Calculated properties

Within r²SCAN+rVV10, AuTaTe5 [Cmcm, No. 63] is found to have a cell volume V (28 atoms) of 826.8 Å³.

Within HSE06, LaAgMg5 [P4/mmm, No. 123] is found to have a cell volume V (7 atoms) of 180.8 Å³.

Y2CF [R-3m, No. 166] was studied in r2SCAN, where its cell volume V (hexagonal axes, Z = 6) equals 430.1 Å³.

Zr3Ti2N5 [Immm, No. 71] was studied in PBEsol, where its cell volume V equals 216.9 Å³, its number of atoms in the cell equals 20 and its volume per atom equals 10.85 Å³.

Within PET-MAD-S 1.6 (machine-learned potential), A15 V3Ge is found to have a cell volume V (8 atoms) of 106.6 Å³.

Within r²SCAN+D3(BJ)-ATM, Ag2Cu4BiAsSe8 [Amm2] is found to have a cell volume V (32 atoms) of 753.7 Å³.

Within r2SCAN, RbAgHgF6 [F-43m, No. 216] is found to have a cell volume V (36 atoms) of 639.0 Å³.

Within MACE-MPA-0 (machine-learned potential), V2MnCoSb2 [R3m, No. 160] is found to have a cell volume V (hexagonal axes, Z = 3) of 296.7 Å³.

MgLu2B6 [P6/mmm, No. 191] was studied in PBEsol, where its cell volume V equals 94.14 Å³ and its number of atoms in the cell equals 9.

Within r²SCAN+rVV10, NaCdP [P4/nmm, No. 129] is found to have a cell volume V (Z = 2) of 130.4 Å³.

Li2Y2S3 [R-3m, No. 166] was studied in PBEsol, where its cell volume V (hexagonal axes, Z = 3) equals 379.9 Å³.

Zn2Ta2O7 [C2/m] was studied in vdW-DF2, where its cell volume V (22 atoms) equals 315.8 Å³.

Within r2SCAN, CeFeCoP2 [I-4m2, No. 119] is found to have a cell volume V of 146.6 Å³ and a number of formula units Z of 2.

ZnSn5O6 [Cm, No. 8] was studied in PBE, where its cell volume V (24 atoms) equals 454.2 Å³.

Within PET-OMAD-S (machine-learned potential), TiMoCo [Ima2, No. 46] is found to have a cell volume V (Z = 4) of 164.3 Å³.

TaCu [P4/mmm, No. 123] was studied in PBEsol, where its cell volume V (2 atoms) equals 28.85 Å³.